[r2SCAN with spin–orbit coupling] ordered Mg0.5Hg0.5SnAs2 (#82), hole-type charge carriers (remark: The undoped crystal's own electrons and holes change the coefficient by 10 μV/K or more up to 10¹⁸ per cm³ at 300 K, up to 10¹⁹ at 600 K and up to 10²⁰ at 900 K, and the second set's often at heavier doping and lower temperature too. Those values, of which some even have their sign reversed, hang on the gap, and on giving electrons and holes the same relaxation time. r2SCAN usually makes a gap too narrow. HSE06 gives these bands a gap of 0.41 eV): thermopower at 300 K for a doping level of 1e+18 cm⁻³ = 262 uV/K, thermopower at 300 K for a doping level of 1e+19 cm⁻³ = 269 uV/K, thermopower at 300 K for a doping level of 1e+20 cm⁻³ = 118 uV/K, thermopower at 300 K for a doping level of 1e+21 cm⁻³ = 46 uV/K
[r²SCAN] Mn2Al (Cmcm): unscreened intraband plasma energy = 4.43 eV, lowest of the three principal unscreened plasma energies = 3.60 eV, lowest volume plasmon energy Ep = 16.74 eV, solar absorptance αs (opaque) = 44 %, visible transmittance T_vis at a film thickness of 10 nm = 24 %, bandwidth of hyperbolic dispersion = 0.00 eV
[r2SCAN+rVV10] ErZnAsO (#129): highest principal lattice thermal conductivity (LTC) at 300 K from an r2SCAN phonon BTE calculation = 7.61 W/m-K, increase in lattice thermal conductivity on isotopic purification at 300 K (dispersion-corrected r2SCAN) = 0.73 %
[r²SCAN] La2Rh3PtSi4 (#115) (remark: metallic, and in good metals electrons carry most of the heat): Pugh's ductility index (B/G) = 2.79, longitudinal wave velocity = 5.20 km/s, transverse speed of sound = 2.56 km/s, mean acoustic wave velocity = 2.87 km/s, Debye temperature = 328 K, κph,min = 0.85 W/m-K
[PET-OMAD-S (machine-learned potential)] delafossite LaCuO2, +2.4% biaxial strain in the (0001) plane, other dimensions held: lowest q = 0 optical phonon frequency ν_opt (minus sign if imaginary) = 48.39 cm^-1
[r²SCAN] MgGe(PO4)2 (#12), at 600 K: 50% quantile of the κL-weighted phonon frequency distribution for a 100 nm grain size = 128 cm^-1, 90% quantile of the κL-weighted phonon frequency distribution for a 100 nm grain size = 360 cm^-1
[r²SCAN] RbAg3Se2 (C2/m): vibrational free energy at 50 K = 14 meV per atom, vibrational free energy at 100 K = 4 meV per atom, vibrational free energy at 200 K = -31 meV per atom, vibrational free energy at 298 K = -78 meV per atom, vibrational free energy at 600 K = -266 meV per atom, vibrational free energy at 1000 K = -576 meV per atom
[r2SCAN+rVV10] C10H14CdN4O4 (#2): theoretical rate of change of the minimum vertical gap with the natural logarithm of volume = 0.26 eV, bulk modulus under hydrostatic loading = 12.2 GPa
[r2SCAN with HSE06 band edges] MgBe2S3 (Cc), Ho on Mg's site (remark: further charges may be stable): zero-phonon energy for hole capture at a centre of charge 0 = 3.40 eV, reorganisation energy λ for hole capture by a centre of charge 0 = 0.57 eV, average phonon energy for hole capture in charge state 0 = 41 meV, lower-bound estimate of the Huang–Rhys parameter S for hole trapping in charge state 0 = 14.0, classical NMP hole-capture barrier (initial charge state 0) = 3.52 eV, emission peak energy for radiative hole capture in charge state 0 = 2.83 eV
[r2SCAN+rVV10] Cu8H (#164): atomic volume = 10 Å³/atom
[r2SCAN+rVV10 with HSE06 band edges] Pb(111) on LaScO3(100) (orthorhombic perovskite structure): Schottky barrier Φn = 2.29 eV
[r²SCAN] AgSeS (#160): real permittivity ε′ at 633 nm = -0.89, imaginary permittivity ε″ at 633 nm = 3.6
[HSE] type-I clathrate Si (Pm-3n), (110) surface, ending in half a plane of Si over Si and 2 Si, from the bulk band edges: surface EA = 4.0 eV [measured: Si (diamond, Fd-3m): surface electron affinity = 4.05 eV (300 K)]
[r²SCAN] LaPtP (#194) (remark: metallic, and in good metals electrons carry most of the heat): electronic thermal conductivity LσT at 300 K (Wiedemann–Franz) = 18 W/m-K, Pugh's ductility index (B/G) = 2.48, longitudinal wave velocity = 4.45 km/s, transverse speed of sound = 2.28 km/s, mean acoustic wave velocity = 2.55 km/s, Debye temperature = 274 K, κph,min = 0.65 W/m-K
[r2SCAN+rVV10, for the best-conducting or the mean polarisation] ZrN (#194) (remark: above a zero of ε1 at 2.47 eV that is too damped to count): lowest plasmon energy ħω_p (highest-conductivity or averaged polarization) = 14.22 eV
[r²SCAN] Pd4Pt5Zn2 (#12): intensity reflection coefficient at 450 nm = 62 %, intensity reflection coefficient at 550 nm = 66 %, intensity reflection coefficient at 633 nm = 70 %, intensity reflection coefficient at 650 nm = 71 %
[rev-vdW-DF2] Hg3STe2 (#44): lowest q = 0 optical phonon frequency ν_opt (minus sign if imaginary) = 18.17 cm^-1
[r2SCAN shifted to the HSE06 gap with spin–orbit coupling] Sr5CaTe6 (#12): long-wavelength refractive index = 2.33, high-frequency dielectric constant = 5.42, optical constant n at 589 nm = 2.50, long-wavelength birefringence = 0.000, birefringence Δn at 589 nm = 0.000, direct optical absorption onset E_onset at 1 μm⁻¹ = 2.98 eV
[r²SCAN] SrPd2P2 (#139): L* value = 70, a* = 3, colour coordinate b* = 2, chroma C* = 4
[r²SCAN] RbCd(NO2)3 (#146): in-plane electron effective mass m*ab = 23 mₑ, conduction-band effective mass along c = 24 mₑ
[HSE] MoNi3 (Pmmn): theoretical bandgap = 0.0 eV
[r²SCAN] Au3InSn3 (R-3): unscreened intraband plasma energy = 4.88 eV, lowest volume plasmon energy Ep = 11.11 eV, plasmonic quality factor −ε1/ε2 at 633 nm = 0.93, solar absorptance αs (opaque) = 22 %, visible transmittance T_vis at a film thickness of 10 nm = 19 %, bandwidth of hyperbolic dispersion = 0.00 eV
[r²SCAN] ScRhIrGa (#216): ΔHf = -1.0 eV/atom
[HSE06 with spin–orbit coupling] PtSnSe4 (C2/m), holes: thermopower at 900 K for a doping level of 1e+18 cm⁻³ = 513 uV/K, thermopower at 900 K for a doping level of 1e+19 cm⁻³ = 360 uV/K, thermopower at 900 K for a doping level of 1e+20 cm⁻³ = 183 uV/K, thermopower at 900 K for a doping level of 1e+21 cm⁻³ = 75 uV/K